NiVBaAs2 (I-4m2) was studied in PBEsol+DMFT, where its Sommerfeld constant equals 42.135 mJ/(mol K²).

Within DFT-r2SCAN, Y4GePSe2 (P2/m) is found to have a formation energy relative to the convex hull of 0.0 meV/atom, a cohesive energy of 5.45 eV per atom, a DOS at EF of 0.22 per eV per atom, a bare Sommerfeld coefficient of 4.16 mJ/(mol K²) and a crystal density of 5.28 g cm⁻³.

VRuB3 (Cmcm) was studied in DFT-r2SCAN, where its formation energy relative to the convex hull equals 57 meV/atom, its cohesive energy equals 6.46 eV per atom, its DOS at EF equals 0.47 per eV per atom, its bare Sommerfeld coefficient equals 5.55 mJ/(mol K²) and its crystal density equals 7.13 g cm⁻³.

VZrPt2S8 (P3m1) (at 1 GPa) was studied in PBEsol+DMFT, where its Sommerfeld constant equals 46.38 mJ/(mol K²).

GaIr4Zr2Si3 (P-4m2) was studied in DFT-r2SCAN, where its formation energy relative to the convex hull equals 66 meV/atom, its cohesive energy equals 6.60 eV per atom, its DOS at EF equals 0.50 per eV per atom, its bare Sommerfeld coefficient equals 11.7 mJ/(mol K²), its crystal density equals 11.49 g cm⁻³ and its formation energy with SOC equals -0.912 eV per atom.

ScZr2Cu4Si4 (Immm) was studied in DFT-r2SCAN, where its formation energy relative to the convex hull equals 16 meV/atom, its cohesive energy equals 5.14 eV per atom, its DOS at EF equals 0.35 per eV per atom, its bare Sommerfeld coefficient equals 8.9 mJ/(mol K²) and its crystal density equals 6.01 g cm⁻³.

Within DFT-r2SCAN, PtAl with Pd on 1 of 12 Pt sites and Ga on 3 of 12 Al sites is found to have a volume change relative to the constituent elements of -8.84 %, a formation energy relative to the pure elements of -0.998 eV/atom and a decomposition energy (compound minus competing phases) of 0.0026 eV/atom.

Al3AcSrO7 (Cmm2) was studied in DFT-r2SCAN, where its lattice vibrational entropy at 50 K equals 17 J/(mol K), its lattice vibrational entropy at 100 K equals 59 J/(mol K), its lattice vibrational entropy at 200 K equals 146 J/(mol K), its lattice vibrational entropy at 298 K equals 223 J/(mol K), its lattice vibrational entropy at 600 K equals 395 J/(mol K) and its lattice vibrational entropy at 1000 K equals 539 J/(mol K).

Fe62Co7Hf7B24 metallic glass (at.%) was studied in DFT-r2SCAN (remark: a learned potential made the glass), where its vibrational entropy at room temperature equals 3.01 k_B per atom and its ZPVE equals 49.8 meV/atom.

SnNi2Co15 (Cmcm) was studied in a learned potential, harmonic, at constant volume, without any electrons' part, on a structure that the potential relaxed and DFT didn't, where its harmonic phonon heat capacity at 298 K calculated with a machine-learned potential equals 418 J/(mol K).

Within DFT-r2SCAN, Al2ZnPdRh2Zr3 (Amm2) is found to have a formation energy relative to the convex hull of 1 meV/atom, a cohesive energy of 5.35 eV per atom, a DOS at EF of 0.51 per eV per atom, a bare Sommerfeld coefficient of 10.71 mJ/(mol K²) and a crystal density of 7.59 g cm⁻³.

Sc4InGeN2 (P-6m2) was studied in DFT-r2SCAN, where its formation energy relative to the convex hull equals 81 meV/atom, its cohesive energy equals 5.38 eV per atom, its DOS at EF equals 0.42 per eV per atom, its bare Sommerfeld coefficient equals 8.00 mJ/(mol K²) and its crystal density equals 5.06 g cm⁻³.